Simulation summary

Au3Rb3Cl8 (space group C2/c) by r2SCAN+rVV10 → energy above hull 0.0 meV/atom, cohesive energy 3.03 eV/atom, density 4.88 g/cm³, formation energy with spin-orbit coupling -1.284 eV/atom
Ce2OBr3 (space group C2/m) by r2SCAN+rVV10 → energy above hull 16 meV/atom, cohesive energy 5.25 eV/atom, density 5.43 g/cm³